With r2SCAN+U and HSE06, we obtain for monoclinic SrLaFeRuO₆ (Pc, no. 7) (remark: signs depend on the cell's orientation) a piezoelectric strain coefficient (d11) of -0.8 pC/N, a piezoelectric strain coefficient (d12) of -1.5 pC/N, a piezoelectric strain coefficient (d13) of 1.0 pC/N, a piezoelectric strain coefficient (d15) of 1.0 pC/N, a piezoelectric strain coefficient (d24) of 0.7 pC/N and a piezoelectric strain coefficient (d26) of -2.7 pC/N.
With r2SCAN+rVV10 and r2SCAN, we obtain for triclinic ordered Ba₂SiTe₂.₅Se₁.₅ (P1, no. 1) (remark: signs depend on the cell's orientation) a piezoelectric strain coefficient (d31) of 0.3 pC/N, a piezoelectric strain coefficient (d32) of 0.5 pC/N, a piezoelectric strain coefficient (d33) of -1.4 pC/N, a piezoelectric strain coefficient (d34) of -0.7 pC/N, a piezoelectric strain coefficient (d35) of 2.5 pC/N and a piezoelectric strain coefficient (d36) of 0.9 pC/N.